When C12H14Cl4N2Pt [P-1] is calculated with r2SCAN+rVV10 shifted to the HSE06 gap, the index of refraction at 589 nm along a principal axis tilted 43° from b is 1.64, the refractive index at 46° from [001] at a wavelength of 589 nm is 1.98 and the 589 nm refractive index along an indicatrix axis inclined at 38° to a is 2.01.
When Ba3SiS4O [R3m] is calculated with GGA-PBEsol (remark: without LO-TO splitting), the highest-frequency Γ mode without LO–TO splitting is 855 cm-1.